Calculated properties

[r²SCAN+rVV10] FeB-type TiSi: volume of the unit cell (Z = 4) = 117.3 Å³
[PBEsol] SnCd2Cu4SiS2Se6 (Cm): volume of the unit cell = 709.1 Å³, number of formula units Z = 2
[r²SCAN+U] FeNi2Ba3O8 (P21/m): volume of the unit cell (28 atoms) = 387.0 Å³, volume per atom = 13.82 Å³
[r2SCAN] Bi4Pd3K (R-3m): volume of the unit cell (hexagonal axes) = 648.5 Å³, number of formula units Z = 3, volume per atom = 27.02 Å³